At the r2SCAN+rVV10 level, NaCl-type YSb shows a unit cell volume of 236.4 Å³, a number of atoms in the cell of 8 and a volume per atom of 29.55 Å³. According to hybrid DFT (HSE06), Cu2CdSiTe4 [C2] has a cell volume of 454.4 Å³ and a number of atoms in the cell of 16.